{"compound": "HfSr3GeO7", "space_group": "I4mm", "method": "vdW-DF-cx", "remark": "doubtful: it includes the strain energy of another functional's geometry", "ΔEf [eV per atom]": -3.00}
{"compound": "Ba2B6O13H4", "space_group": "P2_1", "method": "PBE0", "ΔEf [eV per atom]": -2.37}
{"compound": "rutile cobaltous fluoride", "method": "revPBE+D3", "remark": "D3 may have made this false", "ΔEf [eV per atom]": -1.62, "experimental value": "formation enthalpy = -671.5 kJ/mol, or -2.32 eV/atom (tetragonal, 298 K)"}
{"compound": "RuPbF6", "space_group": "P-1", "method": "r2SCAN", "ΔEf [eV per atom]": -2.22}
{"compound": "BeGePSb", "space_group": "Cc", "method": "PBEsol", "ΔEf [eV per atom]": -0.08}
{"compound": "TiTaSe", "space_group": "P4/nmm", "method": "r2SCAN+rVV10", "ΔEf [eV per atom]": -0.86}
{"compound": "PtNi12Co3", "space_group": "P4/mmm", "method": "r2SCAN", "ΔEf [eV per atom]": -0.01}
{"compound": "Ba4SbP", "space_group": "P4/mmm", "method": "r2SCAN+SOC", "ΔEf [eV per atom]": -1.04}
{"compound": "AlGaMg3", "space_group": "Immm", "method": "r2SCAN", "ΔEf [eV per atom]": -0.03}
{"compound": "Mg3ZnO4", "space_group": "I-42m", "method": "PBEsol", "ΔEf [eV per atom]": -2.38}
{"compound": "Cu3PTe4", "space_group": "Pmn2_1", "method": "r2SCAN+rVV10", "ΔEf [eV per atom]": -0.01}
{"compound": "SnCe3Cs3S8", "space_group": "R-3m", "method": "r2SCAN+rVV10", "ΔEf [eV per atom]": -1.78}
{"compound": "CuAlTe1.25S0.75", "space_group": "I-42d", "system": "randomly substituted solid solution", "method": "r2SCAN+rVV10", "ΔEf [eV per atom]": -0.56}
{"compound": "GaZr3O", "space_group": "Cmcm", "method": "r2SCAN", "ΔEf [eV per atom]": -1.50}
{"compound": "Li3NiCoMnO6", "space_group": "C2", "method": "r2SCAN+U", "ΔEf [eV per atom]": -1.86}
{"compound": "LiHoSe2", "space_group": "R-3m", "method": "r2SCAN+rVV10", "ΔEf [eV per atom]": -1.96}